First-principles data

According to r²SCAN, SrSiN2 (space group P21/c) has a D_calc of 4.33 g/cm^3, an energy relative to competing phases of -90 meV/atom and a cohesive energy per atom of 5.40 eV atom⁻¹.
According to r²SCAN+rVV10, ZnCP2 (space group I-42d) has a D_calc of 4.13 g/cm^3, an energy relative to competing phases of 431 meV/atom and a cohesive energy per atom of 3.92 eV atom⁻¹.
According to r²SCAN, RhNbO4 (space group I4_1md) has a D_calc of 6.42 g/cm^3 and a cohesive energy per atom of 5.94 eV atom⁻¹.
According to r²SCAN+U, MnSO4 (space group Cmcm) has a D_calc of 3.59 g/cm^3 and an energy relative to competing phases of 24 meV/atom. As measured, it has a density of 3.46 g/cm³ (α, X-ray density, from lattice constants).
According to r²SCAN, LiFeP (space group P4/nmm) has a D_calc of 3.71 g/cm^3, an energy relative to competing phases of -35 meV/atom, a cohesive energy per atom of 3.81 eV atom⁻¹ and a DOS at the Fermi level of 0.11 per eV per atom.
At the r²SCAN+U level, Ra2CrVO6 (space group Fm-3m) shows a D_calc of 8.42 g/cm^3.
At the r²SCAN+rVV10 level, BaAl2Te4 (space group Cccm) shows a D_calc of 4.72 g/cm^3, an energy relative to competing phases of -68 meV/atom and a cohesive energy per atom of 3.88 eV atom⁻¹.
At the r²SCAN+U level, Fe9Ge3O16 (space group Pm) shows a D_calc of 5.40 g/cm^3.
According to r²SCAN, Tl2ZnBr4 (space group P2_1) has a D_calc of 5.59 g/cm^3 and a cohesive energy per atom of 2.60 eV atom⁻¹.
At the r²SCAN+rVV10 level, AgFeSe2 (space group Pmc2_1) shows a D_calc of 5.66 g/cm^3 and a cohesive energy per atom of 3.65 eV atom⁻¹.
According to PBEsol, CsIn (space group Fd-3m) has a D_calc of 5.577 g/cm^3, an average nearest-neighbor distance of 3.632 Å, a cell length a of 8.388 Å and an average of the 8 shortest interatomic distances from the Cs site of 3.632 Å.
According to vdW-DF3-opt2, CaGaCl3 (space group R-3) has a D_calc of 2.49 g/cm^3.